Simulation summary

| Crystal | Space group | Method | Result |
|---|---|---|---|
| rhombohedral In2NTi2 | R-3m, no. 166 | r2SCAN | elastic stiffness C11 184 GPa; elastic stiffness C12 40.3 GPa; elastic stiffness C13 96.9 GPa; elastic stiffness C33 224 GPa; elastic stiffness C44 54.7 GPa; elastic stiffness C14 15.1 GPa |
| triclinic Ca2Fe3O8 | P-1, no. 2 | r2SCAN+U | elastic stiffness C45 -3.6 GPa; elastic stiffness C46 12.5 GPa; elastic stiffness C56 -4.9 GPa |
| monoclinic As4Ba2CaIn2 | C2/m, no. 12 | r2SCAN+rVV10 | elastic stiffness C44 18.5 GPa; elastic stiffness C55 21.5 GPa; elastic stiffness C66 28.6 GPa; elastic stiffness C15 -2.3 GPa; elastic stiffness C25 -1.7 GPa; elastic stiffness C35 3.7 GPa |
| monoclinic CoMnNiSe3 | P21/m, no. 11 | r2SCAN+rVV10 | elastic stiffness C46 13.0 GPa |
| triclinic AgCuF8Sr2 | P-1, no. 2 | r2SCAN | elastic stiffness C44 33.4 GPa; elastic stiffness C55 28.2 GPa; elastic stiffness C66 28.7 GPa; elastic stiffness C14 -5.4 GPa; elastic stiffness C15 0.0 GPa; elastic stiffness C16 -2.3 GPa |
| triclinic CuF5Ni | P-1, no. 2 | r2SCAN+U | elastic stiffness C11 163 GPa; elastic stiffness C12 19.0 GPa; elastic stiffness C13 30.4 GPa; elastic stiffness C22 55.3 GPa; elastic stiffness C23 40.8 GPa; elastic stiffness C33 108 GPa |
| Sc6FeCo5 | Immm | r2SCAN | elastic stiffness C11 175 GPa; elastic stiffness C12 58.0 GPa; elastic stiffness C13 67.9 GPa; elastic stiffness C22 164 GPa; elastic stiffness C23 60.7 GPa; elastic stiffness C33 173 GPa |
| trigonal NO2Tl | P3121, no. 152 | r2SCAN | elastic stiffness C11 40.3 GPa; elastic stiffness C12 19.5 GPa; elastic stiffness C13 18.9 GPa; elastic stiffness C33 42.5 GPa; elastic stiffness C44 8.8 GPa; elastic stiffness C14 0.0 GPa |